{"formula": "cubic Au3 Nb1 Te4", "sg": "P4̄3m, No. 215", "case": "I atom occupying a Te lattice site", "xc": "r2SCAN+rVV10 with HSE06 band edges", "emission bandwidth at room temperature for hole capture by a center of charge 0 [eV]": 0.18}
{"formula": "CsRbZrF6", "sg": "P-31c", "xc": "r²SCAN", "m_e* [mₑ]": 0.72}
{"formula": "SnGeTe2", "sg": "R3m", "case": "holes", "xc": "HSE06 + spin-orbit coupling", "(PF/τ)_max (600 K, abs(S) ≥ 100 μV/K) [×10¹⁰ W/(m K² s)]": 8.5, "(PF/τ)_max (900 K, abs(S) ≥ 100 μV/K) [×10¹⁰ W/(m K² s)]": 19}
{"formula": "orthorhombic Ag3 S2 Se2 Ta1", "sg": "Cmm2, No. 35", "xc": "r2SCAN+rVV10", "bulk modulus [GPa]": 25}
{"formula": "NaYS₂(0001)/Ta₂O₅(110)", "xc": "r2SCAN+rVV10 with HSE06 band edges", "valence band step from the substrate to the film [eV]": 1.61, "conduction band step from the substrate to the film [eV]": 0.10}
{"formula": "Ti6Ni5Rh", "sg": "C2/m", "xc": "r²SCAN", "plasma frequency [eV]": 2.84, "RMS Fermi velocity [×10⁵ m/s]": 2.06, "ρ_0λ product [×10⁻¹⁶ Ω m²]": 13.8, "ω_p,min [eV]": 2.16, "ħω_p (max) [eV]": 3.56, "product of resistivity and electron mean free path along the most favourable axis [×10⁻¹⁶ Ω m²]": 9.20}
{"formula": "Zr2Ni3Cu3", "sg": "R32", "xc": "AM05", "near-Fermi-level density of states (DOS, window half-width ≈ 0.2 eV) [states/eV per atom]": 0.433}
{"formula": "monoclinic indium orthoniobate", "sg": "C2/m, No. 12", "case": "F atom occupying an O lattice site, site 4i at 0.13 0 0.99", "xc": "r2SCAN with HSE06 band edges", "remark": "further charges may be stable", "number of unpaired electrons per defect of charge +1": 0.00, "number of unpaired electrons per defect of charge 0": 1}
{"formula": "tetragonal Cu4 F2 La3 P4", "sg": "I4/mmm, No. 139", "xc": "r²SCAN", "plasma frequency [eV]": 1.98, "RMS Fermi velocity [×10⁵ m/s]": 3.82, "ρ_0λ product [×10⁻¹⁶ Ω m²]": 50.0, "ω_p,min [eV]": 0.35, "ħω_p (max) [eV]": 2.41, "product of resistivity and electron mean free path along the most favourable axis [×10⁻¹⁶ Ω m²]": 33.9}
{"formula": "orthorhombic Co1 Si2 Y1", "sg": "Cmcm, No. 63", "xc": "r²SCAN", "dip position in the reflection spectrum [nm]": 580, "reflectance at the dip [%]": 38}
{"formula": "rhombohedral Ga7 P6 Sb1", "sg": "R3m, No. 160", "case": "neutral Ga vacancy (site 6 of 7), 42-atom cell", "xc": "LDA", "remark": "doubtful: the moment doesn't fit the electron count, so bands are partly filled on this k-mesh", "total magnetization of the cell [μ_B]": 0.781, "maximum site-projected spin moment [μ_B]": 0.136}
{"formula": "monoclinic P1 Sc4 Se2 Si1", "sg": "P2/m, No. 10", "xc": "r²SCAN", "C11 [GPa]": 164, "C12 [GPa]": 45.8, "C13 [GPa]": 53.8, "C22 [GPa]": 162, "C23 [GPa]": 55.0, "C33 [GPa]": 152}